Calculated properties

1. BaHfBr₆ (#12): r²SCAN+rVV10 energy above hull 47 meV/atom, cohesive energy 4.12 eV/atom, density 4.89 g/cm³, formation energy with spin-orbit coupling -1.889 eV/atom
2. tungsten trioxide (#63), valence-band holes: r²SCAN with spin–orbit coupling Seebeck coefficient at 300 K (doping 1e+18 per cm³) 726 μV/K, Seebeck coefficient at 300 K (doping 1e+19 per cm³) 528 μV/K, Seebeck coefficient at 300 K (doping 1e+20 per cm³) 330 μV/K, Seebeck coefficient at 300 K (doping 1e+21 per cm³) 135 μV/K